Calculated properties

compound & space group & method & remark & result \\
\hline
SrMoSe$_4$ & I4$_1$/a & PET-OMAD-S (machine-learned potential) & without LO-TO splitting & ω$_{max}$(Γ) 353 cm⁻¹ \\
Ti7F27 & R-3 & r²SCAN+U & the magnetic order is undecided & largest atomic magnetic moment 0.71 Bohr magnetons; magnetization 0.03 T \\
AgAl3 & Cmmm & DFT (PBE) & doubtful & average Fermi velocity 10.81 10⁵ m/s \\
Th$_2$COSe & P6$_3$mc & hybrid DFT (HSE06) & - & calculated VBM–CBM gap 1.79 eV \\